Computed values

rhombohedral antimony selenide, electron carriers by r2SCAN+SOC (remark: The undoped crystal's own electrons and holes change the coefficient by 10 μV/K or more up to 10¹⁸ per cm³ at 300 K, up to 10¹⁹ at 600 K and up to 10¹⁹ at 900 K, and the second set's often at heavier doping and lower temperature too. Those values, of which some even have their sign reversed, hang on the gap, and on giving electrons and holes the same relaxation time. r2SCAN usually makes a gap too narrow. HSE06 gives these bands a gap of 0.19 eV) → maximum S²σ/τ at 300 K for abs(S) ≥ 100 μV/K 1.4 ×10¹⁰ W/(m K² s), maximum S²σ/τ at 600 K for abs(S) ≥ 100 μV/K 9.3 ×10¹⁰ W/(m K² s)
LBO (lithium triborate), holes in the valence band by r2SCAN+SOC (remark: The holes are so heavy that they may hop rather than move in bands, which the calculation assumes) → largest ratio of power factor to scattering time at 300 K 7.8 ×10¹⁰ W/(m K² s), largest ratio of power factor to scattering time at 600 K 12 ×10¹⁰ W/(m K² s), largest ratio of power factor to scattering time at 900 K 12 ×10¹⁰ W/(m K² s)
monoclinic ordered CaTe0.5Se0.25S0.25 in P2/m, holes in the valence band by r2SCAN+SOC → largest ratio of power factor to scattering time at 300 K 2.7 ×10¹⁰ W/(m K² s), largest ratio of power factor to scattering time at 600 K 9.2 ×10¹⁰ W/(m K² s), largest ratio of power factor to scattering time at 900 K 18 ×10¹⁰ W/(m K² s)
beta-gallium(II) sulfide, electron carriers by HSE06+SOC → largest ratio of power factor to scattering time at 300 K 29 ×10¹⁰ W/(m K² s), largest ratio of power factor to scattering time at 600 K 55 ×10¹⁰ W/(m K² s), largest ratio of power factor to scattering time at 900 K 80 ×10¹⁰ W/(m K² s)
alpha-zirconium oxide phosphate, holes in the valence band by HSE06+SOC → largest ratio of power factor to scattering time at 300 K 10 ×10¹⁰ W/(m K² s), largest ratio of power factor to scattering time at 600 K 19 ×10¹⁰ W/(m K² s), largest ratio of power factor to scattering time at 900 K 22 ×10¹⁰ W/(m K² s)
GaAlTe3 in Cc, electrons by HSE06+SOC → maximum S²σ/τ at 300 K for abs(S) ≥ 100 μV/K 4.4 ×10¹⁰ W/(m K² s), maximum S²σ/τ at 600 K for abs(S) ≥ 100 μV/K 14 ×10¹⁰ W/(m K² s), maximum S²σ/τ at 900 K for abs(S) ≥ 100 μV/K 31 ×10¹⁰ W/(m K² s)
monoclinic AsCaFO4Zn in C2/c, electron carriers by HSE06+SOC → largest ratio of power factor to scattering time at 300 K 2.7 ×10¹⁰ W/(m K² s), largest ratio of power factor to scattering time at 600 K 7.4 ×10¹⁰ W/(m K² s), largest ratio of power factor to scattering time at 900 K 13 ×10¹⁰ W/(m K² s)
orthorhombic AsBa2MgP in Cmc21, electron carriers by HSE06+SOC → largest ratio of power factor to scattering time at 300 K 5.0 ×10¹⁰ W/(m K² s), largest ratio of power factor to scattering time at 600 K 16 ×10¹⁰ W/(m K² s), largest ratio of power factor to scattering time at 900 K 31 ×10¹⁰ W/(m K² s)
rock-salt SrS in Fm-3m, holes by HSE06+SOC → maximum S²σ/τ at 300 K for abs(S) ≥ 100 μV/K 9.2 ×10¹⁰ W/(m K² s)
TmBi2O4Br in P4/mmm, holes by HSE → maximum S²σ/τ at 300 K for abs(S) ≥ 100 μV/K 10 ×10¹⁰ W/(m K² s)
tetragonal Bi2IO4Sm in P4/mmm, electron carriers by r2SCAN+SOC → largest ratio of power factor to scattering time at 300 K 2.3 ×10¹⁰ W/(m K² s), largest ratio of power factor to scattering time at 600 K 6.0 ×10¹⁰ W/(m K² s), largest ratio of power factor to scattering time at 900 K 9.7 ×10¹⁰ W/(m K² s)
orthorhombic ordered Ba0.5Sr1.5Si in Pmc21, electron carriers by r2SCAN+SOC (remark: The undoped crystal's own electrons and holes change the coefficient by 10 μV/K or more up to 10¹⁸ per cm³ at 600 K and up to 10¹⁹ at 900 K, and the second set's often at heavier doping and lower temperature too. Those values hang on the gap, and on giving electrons and holes the same relaxation time. r2SCAN usually makes a gap too narrow. HSE06 gives these bands a gap of 0.56 eV) → largest ratio of power factor to scattering time at 300 K 4.2 ×10¹⁰ W/(m K² s), largest ratio of power factor to scattering time at 600 K 12 ×10¹⁰ W/(m K² s), largest ratio of power factor to scattering time at 900 K 19 ×10¹⁰ W/(m K² s)
BaGa2(P2O7)2 in P-1, electrons by HSE06+SOC → largest ratio of power factor to scattering time at 300 K 3.0 ×10¹⁰ W/(m K² s), largest ratio of power factor to scattering time at 600 K 8.2 ×10¹⁰ W/(m K² s), largest ratio of power factor to scattering time at 900 K 14 ×10¹⁰ W/(m K² s)
monoclinic Cd2K2O3 in P21/c, holes in the valence band by HSE06+SOC → largest ratio of power factor to scattering time at 300 K 11 ×10¹⁰ W/(m K² s), largest ratio of power factor to scattering time at 600 K 24 ×10¹⁰ W/(m K² s), largest ratio of power factor to scattering time at 900 K 29 ×10¹⁰ W/(m K² s)
monoclinic LaP5 (lanthanum pentaphosphide) in P21/m, holes in the valence band by r2SCAN+SOC (remark: The undoped crystal's own electrons and holes change the coefficient by 10 μV/K or more up to 10¹⁸ per cm³ at 300 K, up to 10¹⁹ at 600 K and up to 10²⁰ at 900 K, and the second set's often at heavier doping and lower temperature too. Those values, of which some even have their sign reversed, hang on the gap, and on giving electrons and holes the same relaxation time. r2SCAN usually makes a gap too narrow. HSE06 gives these bands a gap of 0.61 eV) → largest ratio of power factor to scattering time at 300 K 6.9 ×10¹⁰ W/(m K² s), largest ratio of power factor to scattering time at 600 K 18 ×10¹⁰ W/(m K² s), largest ratio of power factor to scattering time at 900 K 27 ×10¹⁰ W/(m K² s)
InGa3N4 in P3m1, holes by HSE06+SOC → largest ratio of power factor to scattering time at 300 K 11 ×10¹⁰ W/(m K² s), largest ratio of power factor to scattering time at 600 K 21 ×10¹⁰ W/(m K² s), largest ratio of power factor to scattering time at 900 K 30 ×10¹⁰ W/(m K² s)
monoclinic ordered In0.125Ga0.875N in Cm, holes in the valence band by HSE06+SOC → largest ratio of power factor to scattering time at 300 K 13 ×10¹⁰ W/(m K² s), largest ratio of power factor to scattering time at 600 K 38 ×10¹⁰ W/(m K² s), largest ratio of power factor to scattering time at 900 K 62 ×10¹⁰ W/(m K² s)
trigonal Al2CaSi2 in P-3m1, holes in the valence band by HSE06+SOC → largest ratio of power factor to scattering time at 300 K 7.7 ×10¹⁰ W/(m K² s), largest ratio of power factor to scattering time at 600 K 20 ×10¹⁰ W/(m K² s), largest ratio of power factor to scattering time at 900 K 32 ×10¹⁰ W/(m K² s)
rhombohedral Se2TbTl in R-3m, holes in the valence band by r2SCAN+SOC → largest ratio of power factor to scattering time at 300 K 2.3 ×10¹⁰ W/(m K² s), largest ratio of power factor to scattering time at 600 K 6.5 ×10¹⁰ W/(m K² s), largest ratio of power factor to scattering time at 900 K 12 ×10¹⁰ W/(m K² s)
tetragonal Al2OSi in I-42d, electron carriers by HSE06+SOC → largest ratio of power factor to scattering time at 300 K 2.3 ×10¹⁰ W/(m K² s), largest ratio of power factor to scattering time at 600 K 7.2 ×10¹⁰ W/(m K² s), largest ratio of power factor to scattering time at 900 K 13 ×10¹⁰ W/(m K² s)
K3(B12H12)Br in R-3m, holes by HSE06+SOC → largest ratio of power factor to scattering time at 300 K 10 ×10¹⁰ W/(m K² s), largest ratio of power factor to scattering time at 600 K 10 ×10¹⁰ W/(m K² s), largest ratio of power factor to scattering time at 900 K 9.2 ×10¹⁰ W/(m K² s)
AlSiTe3 in P-31m, holes by r2SCAN+SOC (remark: The undoped crystal's own electrons and holes change the coefficient by 10 μV/K or more up to 10¹⁸ per cm³ at 900 K, and the second set's often at heavier doping and lower temperature too. Those values hang on the gap, and on giving electrons and holes the same relaxation time. r2SCAN usually makes a gap too narrow. HSE06 gives these bands a gap of 1.47 eV) → maximum S²σ/τ at 300 K for abs(S) ≥ 100 μV/K 19 ×10¹⁰ W/(m K² s)
orthorhombic MgO5Te2 in Pbcn, electron carriers by HSE06+SOC → maximum S²σ/τ at 300 K for abs(S) ≥ 100 μV/K 7.2 ×10¹⁰ W/(m K² s)
Sr2(CN2)Cl2 in C2/m, electrons by HSE06+SOC → maximum S²σ/τ at 300 K for abs(S) ≥ 100 μV/K 2.9 ×10¹⁰ W/(m K² s), maximum S²σ/τ at 600 K for abs(S) ≥ 100 μV/K 8.0 ×10¹⁰ W/(m K² s), maximum S²σ/τ at 900 K for abs(S) ≥ 100 μV/K 19 ×10¹⁰ W/(m K² s)
tetragonal AgCd2GaO4 in I-42m, holes in the valence band by r2SCAN+SOC (remark: The undoped crystal's own electrons and holes change the coefficient by 10 μV/K or more up to 10²⁰ per cm³ at 300 K, up to 10²¹ at 600 K and up to 10²¹ at 900 K, and the second set's often at heavier doping and lower temperature too. Those values, of which some even have their sign reversed, hang on the overlap, and on giving electrons and holes the same relaxation time. r2SCAN can close a real gap. HSE06 gives these bands a gap of 1.07 eV) → largest ratio of power factor to scattering time at 300 K 25 ×10¹⁰ W/(m K² s), largest ratio of power factor to scattering time at 600 K 29 ×10¹⁰ W/(m K² s), largest ratio of power factor to scattering time at 900 K 17 ×10¹⁰ W/(m K² s)
monoclinic Ge3S2Se in P21/m, electron carriers by r2SCAN+SOC (remark: The undoped crystal's own electrons and holes change the coefficient by 10 μV/K or more up to 10¹⁹ per cm³ at 900 K, and the second set's often at heavier doping and lower temperature too. Those values hang on the gap, and on giving electrons and holes the same relaxation time. r2SCAN usually makes a gap too narrow. HSE06 gives these bands a gap of 0.88 eV) → largest ratio of power factor to scattering time at 300 K 21 ×10¹⁰ W/(m K² s), largest ratio of power factor to scattering time at 600 K 56 ×10¹⁰ W/(m K² s)
C6H8AgIN2 in P-1, electrons by HSE06+SOC → largest ratio of power factor to scattering time at 300 K 7.1 ×10¹⁰ W/(m K² s), largest ratio of power factor to scattering time at 600 K 11 ×10¹⁰ W/(m K² s), largest ratio of power factor to scattering time at 900 K 14 ×10¹⁰ W/(m K² s)
orthorhombic Br3CaIn in Cmcm, electron carriers by r2SCAN+SOC → largest ratio of power factor to scattering time at 300 K 13 ×10¹⁰ W/(m K² s), largest ratio of power factor to scattering time at 600 K 30 ×10¹⁰ W/(m K² s), largest ratio of power factor to scattering time at 900 K 42 ×10¹⁰ W/(m K² s)
tetragonal PtSe in P42/mmc, holes in the valence band by HSE06+SOC → largest ratio of power factor to scattering time at 300 K 21 ×10¹⁰ W/(m K² s), largest ratio of power factor to scattering time at 600 K 63 ×10¹⁰ W/(m K² s), largest ratio of power factor to scattering time at 900 K 100 ×10¹⁰ W/(m K² s)
monoclinic Cu2S3SeSiZn in Cm, holes in the valence band by HSE06+SOC → largest ratio of power factor to scattering time at 300 K 19 ×10¹⁰ W/(m K² s), largest ratio of power factor to scattering time at 600 K 50 ×10¹⁰ W/(m K² s), largest ratio of power factor to scattering time at 900 K 75 ×10¹⁰ W/(m K² s)
cubic HfS2 (hafnium disulfide) in Fd-3m, holes in the valence band by HSE06+SOC → largest ratio of power factor to scattering time at 300 K 8.2 ×10¹⁰ W/(m K² s), largest ratio of power factor to scattering time at 600 K 29 ×10¹⁰ W/(m K² s), largest ratio of power factor to scattering time at 900 K 51 ×10¹⁰ W/(m K² s)
ZrO2 in Pca21, holes by r2SCAN+SOC → largest ratio of power factor to scattering time at 300 K 12 ×10¹⁰ W/(m K² s), largest ratio of power factor to scattering time at 600 K 32 ×10¹⁰ W/(m K² s), largest ratio of power factor to scattering time at 900 K 44 ×10¹⁰ W/(m K² s)